{"compound": "antifluorite Mg2Ge", "space_group": "No. 225", "method": "PBEsol", "direction-averaged CLTE at 300 K [10⁻⁶/K]": 15.38, "Grüneisen constant γ at 300 K": 1.376, "molar heat capacity at constant pressure and 300 K [J/(mol K)]": 70.68, "S_298.15 [J/(mol K)]": 89.10, "experiment": "linear thermal expansion coefficient = 15 10⁻⁶/K (300 K), Grüneisen parameter = 1.38 (high-temperature value, thermal expansion), heat capacity = 16.62 cal/(mol K) (298 K), standard entropy = 20.67 cal/(mol K) (298 K)"}
{"compound": "W3Ir5", "space_group": "Cmmm", "method": "r²SCAN", "E_above_hull [meV per atom]": 88, "cohesive energy [eV/atom]": 7.70, "D(E_F) [per eV per atom]": 0.57, "γ_bare [mJ/(mol K²)]": 10.80, "calculated density [g/cm3]": 21.35, "formation energy E_f calculated with spin–orbit coupling (SOC) [eV/atom]": -0.256}
{"compound": "ZnBeO2", "space_group": "No. 33", "method": "a learned potential, harmonic, at constant volume, on a structure that the potential relaxed and DFT didn't", "harmonic heat capacity at 298 K by a learned potential [J/(mol K)]": 64.8}
{"compound": "Mn4Ge2CN", "space_group": "No. 164", "method": "r²SCAN", "E_above_hull [meV per atom]": 103, "cohesive energy [eV/atom]": 4.32, "D(E_F) [per eV per atom]": 0.39, "γ_bare [mJ/(mol K²)]": 7.28, "calculated density [g/cm3]": 6.72}
{"compound": "SrCaRu2Si2", "space_group": "No. 99", "method": "PBEsol+DMFT", "γ_el [mJ/(mol K²)]": 4.728}
{"compound": "CrAl", "space_group": "No. 227", "method": "PBEsol+DMFT", "γ_el [mJ/(mol K²)]": 1.296}
{"compound": "TiNbPd6", "space_group": "No. 123", "method": "r²SCAN", "E_above_hull [meV per atom]": 73, "cohesive energy [eV/atom]": 4.94, "D(E_F) [per eV per atom]": 0.79, "γ_bare [mJ/(mol K²)]": 14.88, "calculated density [g/cm3]": 10.72}
{"compound": "Rb3Pb2CeSe6", "space_group": "No. 12", "method": "r2SCAN+rVV10", "E_above_hull [meV per atom]": 33, "cohesive energy [eV/atom]": 3.69, "D(E_F) [per eV per atom]": 0.56, "γ_bare [mJ/(mol K²)]": 15.8, "calculated density [g/cm3]": 5.54, "formation energy E_f calculated with spin–orbit coupling (SOC) [eV/atom]": -1.215}
{"compound": "Fe3Ir", "space_group": "No. 123", "method": "r²SCAN", "E_above_hull [meV per atom]": 0.0, "cohesive energy [eV/atom]": 5.44, "D(E_F) [per eV per atom]": 0.35, "γ_bare [mJ/(mol K²)]": 3.28, "calculated density [g/cm3]": 11.73, "formation energy E_f calculated with spin–orbit coupling (SOC) [eV/atom]": -0.163}
{"compound": "Hf2NbC2N", "space_group": "No. 107", "system": "at the lattice parameters of Hf2ZrC2N", "method": "PBEsol+DMFT", "γ_el [mJ/(mol K²)]": 4.410}
{"compound": "AlInN2", "space_group": "No. 26", "method": "PET-OMAD-S (machine-learned potential)", "softest optical mode frequency at q = 0 (negative if unstable) [cm^-1]": 87.67, "direction-averaged CLTE at 300 K [10⁻⁶/K]": 3.577, "Grüneisen constant γ at 300 K": 0.752, "molar heat capacity at constant pressure and 300 K [J/(mol K)]": 70.72, "S_298.15 [J/(mol K)]": 66.72}
{"compound": "MgAu5Ga", "space_group": "No. 123", "method": "r²SCAN", "E_above_hull [meV per atom]": 21, "cohesive energy [eV/atom]": 3.38, "D(E_F) [per eV per atom]": 0.30, "γ_bare [mJ/(mol K²)]": 4.90, "calculated density [g/cm3]": 14.29, "formation energy E_f calculated with spin–orbit coupling (SOC) [eV/atom]": -0.288}
{"compound": "Co2In3 (10-10) surface", "space_group": "No. 164", "system": "11.3-Å-thick slab", "method": "PBEsol+DMFT", "γ_el [mJ/(mol K²)]": 29.640}
{"compound": "KRhUSe3", "space_group": "No. 63", "method": "r2SCAN+rVV10", "E_above_hull [meV per atom]": 56, "cohesive energy [eV/atom]": 4.68, "D(E_F) [per eV per atom]": 0.38, "γ_bare [mJ/(mol K²)]": 5.34, "calculated density [g/cm3]": 6.85, "formation energy E_f calculated with spin–orbit coupling (SOC) [eV/atom]": -1.215}
{"compound": "ZnGa8Al6", "space_group": "No. 147", "method": "r²SCAN", "E_above_hull [meV per atom]": 126, "cohesive energy [eV/atom]": 2.92, "D(E_F) [per eV per atom]": 0.30, "γ_bare [mJ/(mol K²)]": 10.5, "calculated density [g/cm3]": 4.82}
{"compound": "ScRh4", "space_group": "I4/m", "method": "r²SCAN", "E_above_hull [meV per atom]": 90, "cohesive energy [eV/atom]": 5.60, "D(E_F) [per eV per atom]": 0.99, "γ_bare [mJ/(mol K²)]": 11.65, "calculated density [g/cm3]": 10.32}
{"compound": "Be2GeON2", "space_group": "No. 115", "method": "PET-MAD, harmonic, on a structure that the potential relaxed and DFT didn't", "ω_upper/ω_lower of the lowest phonon gap (MLIP, 1 if none)": 1, "E_ZP (ML potential) [meV per atom]": 105.0, "vibrational entropy at 298 K from a machine-learning potential [J/(mol K)]": 55.2}
{"compound": "Ta2V3Ge", "space_group": "R-3m", "method": "r²SCAN", "E_above_hull [meV per atom]": 31, "cohesive energy [eV/atom]": 5.91, "D(E_F) [per eV per atom]": 0.84, "γ_bare [mJ/(mol K²)]": 11.82, "calculated density [g/cm3]": 10.88, "formation energy E_f calculated with spin–orbit coupling (SOC) [eV/atom]": -0.276}
{"compound": "La4CuZnRh2O12", "space_group": "P-1", "method": "r²SCAN", "E_above_hull [meV per atom]": 3, "cohesive energy [eV/atom]": 5.72, "D(E_F) [per eV per atom]": 0.22, "γ_bare [mJ/(mol K²)]": 10.2, "calculated density [g/cm3]": 7.28}
{"compound": "Ti3PdPt2Zn2Al", "space_group": "No. 38", "method": "r²SCAN", "E_above_hull [meV per atom]": 1, "cohesive energy [eV/atom]": 4.77, "D(E_F) [per eV per atom]": 0.34, "γ_bare [mJ/(mol K²)]": 7.20, "calculated density [g/cm3]": 9.77, "formation energy E_f calculated with spin–orbit coupling (SOC) [eV/atom]": -0.765}
{"compound": "CaCo2SiB", "space_group": "I4mm", "method": "r²SCAN", "E_above_hull [meV per atom]": 87, "cohesive energy [eV/atom]": 4.84, "D(E_F) [per eV per atom]": 0.42, "γ_bare [mJ/(mol K²)]": 5.00, "calculated density [g/cm3]": 4.78}
{"compound": "YNiIn", "space_group": "Pnma", "method": "r²SCAN", "E_above_hull [meV per atom]": 19, "cohesive energy [eV/atom]": 4.25, "D(E_F) [per eV per atom]": 0.58, "γ_bare [mJ/(mol K²)]": 4.08, "calculated density [g/cm3]": 7.22}
{"compound": "Ti2NiIrCu2Ga2", "space_group": "No. 115", "method": "r²SCAN", "E_above_hull [meV per atom]": 77, "cohesive energy [eV/atom]": 4.81, "D(E_F) [per eV per atom]": 0.62, "γ_bare [mJ/(mol K²)]": 11.60, "calculated density [g/cm3]": 9.50, "formation energy E_f calculated with spin–orbit coupling (SOC) [eV/atom]": -0.483}
{"compound": "HfMoB4", "space_group": "No. 71", "method": "PBEsol+DMFT", "γ_el [mJ/(mol K²)]": 3.816}